perturbation theory (r2SCAN) predicts that Cs3Sb2Br9 (P-3m1) (temperature: 300, bands: hse06, carriers: holes, doping: 19) has a high-frequency dielectric constant ε∞ used in the AMSET calculation of 4.3.

perturbation theory (r2SCAN) predicts that Bi4CdTe7 (P-3m1) has a high-frequency dielectric constant ε∞ used in the AMSET calculation of 22.0.

perturbation theory (r2SCAN) gives chalcopyrite ZnGeP2 a high-frequency dielectric constant ε∞ used in the AMSET calculation of 10.5.

perturbation theory (r2SCAN+U) predicts that Ag3Cu5O4 (C2/m) (temperature: 600, bands: hse06, carriers: electrons, doping: 19) has a high-frequency dielectric constant ε∞ used in the AMSET calculation of 6.9.

perturbation theory (r2SCAN) gives Sn17Ge6 (I-43m) (temperature: 300, bands: hse06, carriers: holes, doping: 19) a high-frequency dielectric constant ε∞ used in the AMSET calculation of 16.4.

perturbation theory (r2SCAN) predicts that BiSb3S6 (P2_1/m) has a high-frequency dielectric constant ε∞ used in the AMSET calculation of 11.6.

perturbation theory (r2SCAN+U) predicts that Ag3Cu8AuO6 (C2/m) (temperature: 600, bands: hse06, carriers: electrons, doping: 19) has a high-frequency dielectric constant ε∞ used in the AMSET calculation of 7.1.

perturbation theory (r2SCAN) gives stishovite (SiO2) (P4_2/mnm) a high-frequency dielectric constant ε∞ used in the AMSET calculation of 3.3.

perturbation theory (r2SCAN) predicts that ordered Sr0.5Ca0.5O2 (C2) has a high-frequency dielectric constant ε∞ used in the AMSET calculation of 3.1.

perturbation theory (r2SCAN) gives BiCdI2 (P-3m1) (temperature: 600, bands: hse06, carriers: electrons, doping: 19) a high-frequency dielectric constant ε∞ used in the AMSET calculation of 8.1.

perturbation theory (r2SCAN) predicts that TlInS2-III (temperature: 600, bands: hse06, carriers: electrons, doping: 19) has a high-frequency dielectric constant ε∞ used in the AMSET calculation of 8.8.

perturbation theory (r2SCAN) predicts that SrCd2Sb2 (P-3m1) (temperature: 600, bands: hse06, carriers: holes, doping: 19) has a high-frequency dielectric constant ε∞ used in the AMSET calculation of 13.0.